{"compound": "tetragonal RbMg4Sb2As", "space_group": "P4/mmm", "method": "r2SCAN+rVV10", "NN Mg–Sb separation [Å]": 2.79, "NN Mg–As separation [Å]": 2.84, "NN Rb–Sb separation [Å]": 3.93}
{"compound": "trigonal Cs2Pb2Si2O7", "space_group": "P-3m1", "method": "r²SCAN", "NN Si–O separation [Å]": 1.63, "NN Pb–O separation [Å]": 2.21, "NN Cs–O separation [Å]": 3.15}
{"compound": "rhombohedral CsNF6", "space_group": "R-3m", "method": "r²SCAN", "NN N–F separation [Å]": 1.56, "NN Cs–F separation [Å]": 3.18}
{"compound": "monoclinic C10H10Ag3N3O12S2", "space_group": "Pc", "method": "r2SCAN+rVV10", "NN O–H separation [Å]": 0.98, "NN N–H separation [Å]": 1.04, "NN C–H separation [Å]": 1.08, "NN O–N separation [Å]": 1.25, "NN C–O separation [Å]": 1.26, "shortest C–C distance [Å]": 1.36}
{"compound": "monoclinic Ba6As2PCl3", "space_group": "C2/m", "method": "r2SCAN+rVV10", "NN Ba–P separation [Å]": 3.17, "NN Ba–As separation [Å]": 3.22, "NN Ba–Cl separation [Å]": 3.36}
{"compound": "Bi2MnSe4", "space_group": "C2/m", "method": "r2SCAN+rVV10", "NN Mn–Se separation [Å]": 2.59, "NN Bi–Se separation [Å]": 2.75}
{"compound": "orthorhombic La5Si2P2", "space_group": "Cmce", "method": "r2SCAN+rVV10", "shortest Si–Si distance [Å]": 2.50, "NN La–P separation [Å]": 3.02}
{"compound": "Ti4MnIr", "space_group": "P4/mmm", "method": "r²SCAN", "NN Ti–Mn separation [Å]": 2.61, "NN Ti–Ir separation [Å]": 2.68}